Calculated properties

According to r2SCAN+rVV10, SnMn$_{4}$Te$_{2}$ in P4/nmm, #129 has a volume of the conventional unit cell (Z = 2) of 359.8 Å³ and a volume per atom of 25.70 Å³.

According to HSE06 hybrid DFT, Sc$_{2}$C$_{3}$N$_{6}$ in R-3c, #167 has a volume of the conventional unit cell (hexagonal axes) of 895.1 Å³ and a number of formula units Z of 6.

At the SevenNet-0 (machine-learned potential) level, Sc2AgGeN4 in P-6m2 shows a volume of the conventional unit cell of 107.3 Å³ and a number of atoms in the cell of 8.

According to r2SCAN+U, Cr$_{3}$Ni$_{2}$Rb$_{2}$O$_{12}$ in P2$_{1}$3, #198 has a volume of the conventional unit cell of 1094 Å³, a number of atoms in the cell of 76 and a volume per atom of 14.40 Å³.

At the DFT (PBE) level, GaIn$_{2}$ScO$_{6}$ in R3, #146 shows a volume of the conventional unit cell (hexagonal axes, Z = 3) of 361.8 Å³ and a volume per atom of 12.06 Å³.

According to DFT (PBEsol), Zn$_{2}$BeMgTe$_{4}$ in P3m1, #156 has a volume of the conventional unit cell (Z = 1) of 221.4 Å³ and a volume per atom of 27.68 Å³.

According to r2SCAN meta-GGA, Cu$_{13}$Si$_{2}$ in P-1, #2 has a volume of the conventional unit cell (Z = 1) of 173.2 Å³ and a volume per atom of 11.55 Å³.

At the r2SCAN meta-GGA level, Sb$_{2}$O$_{3}$ in R-3c, #167 shows a volume of the conventional unit cell (hexagonal axes, 30 atoms) of 474.6 Å³.

According to r2SCAN+rVV10+SOC, V$_{2}$HfC$_{2}$ in R-3m, #166 has a volume of the conventional unit cell (hexagonal axes) of 172.3 Å³ and a number of atoms in the cell of 15.

At the PET-OMat-S (machine-learned potential) level, CuPt$_{2}$ in Cmcm, #63 shows a volume of the conventional unit cell (12 atoms) of 173.7 Å³.

According to r2SCAN-L, CaSrBa$_{2}$Sb$_{2}$ in P-4m2, #115 has a volume of the conventional unit cell (6 atoms) of 231.6 Å³.

According to PBE+D3(BJ), Re$_{4}$S$_{5}$Se$_{3}$ in P3m1, #156 has a volume of the conventional unit cell of 209.9 Å³, a number of formula units Z of 1 and a volume per atom of 17.49 Å³.

At the MACE-MPA-0 (machine-learned potential) level, MnSrSi$_{2}$ in I4/mmm, #139 shows a volume of the conventional unit cell of 332.1 Å³ and a number of formula units Z of 4.

At the r2SCAN meta-GGA level, Zn$_{4}$MgAg in P-6, #174 shows a volume of the conventional unit cell of 92.92 Å³ and a number of formula units Z of 1.

At the r2SCAN meta-GGA level, ZnFe$_{3}$Ge$_{2}$ in P6/mmm, #191 (remark: doubtful) shows a volume of the conventional unit cell (Z = 1) of 88.05 Å³ and a volume per atom of 14.68 Å³.

At the DFT-LDA level, TaHf$_{5}$C$_{4}$ in C2/m, #12 shows a volume of the conventional unit cell of 276.4 Å³, a number of formula units Z of 2 and a volume per atom of 13.82 Å³.

According to DFT (PBEsol), TiTaGe$_{2}$Si$_{2}$ in C2/m, #12 has a volume of the conventional unit cell of 180.3 Å³ and a number of atoms in the cell of 12.

At the r2SCAN+U level, UKGeO$_{5}$ in C2/c, #15 shows a volume of the conventional unit cell of 509.1 Å³, a number of atoms in the cell of 32 and a volume per atom of 15.91 Å³.

According to PET-MAD-S 1.6 (machine-learned potential), ZnPbP2 in I-42d has a volume of the conventional unit cell (16 atoms) of 383.0 Å³.

At the r2SCAN meta-GGA level, Ga$_{2}$YLaO$_{6}$ in P4/mmm, #123 shows a volume of the conventional unit cell of 112.9 Å³, a number of atoms in the cell of 10 and a volume per atom of 11.29 Å³.

According to vdW-DF2, Cd$_{4}$NiLa$_{2}$Ge$_{2}$ in I4/mmm, #139 has a volume of the conventional unit cell (18 atoms) of 477.0 Å³ and a volume per atom of 26.50 Å³.

According to MEAM (force field), Y$_{3}$Mg$_{2}$ in P4/mmm, #123 has a volume of the conventional unit cell of 279.1 Å³, a number of formula units Z of 2 and a volume per atom of 27.91 Å³.

According to r2SCAN meta-GGA, In$_{3}$PTe$_{3}$ in Pmn2$_{1}$, #31 has a volume of the conventional unit cell (Z = 2) of 469.0 Å³.

At the PET-OMAD-S (machine-learned potential) level, In$_{2}$BeSiN$_{4}$ in I-42m, #121 shows a volume of the conventional unit cell (16 atoms) of 186.1 Å³.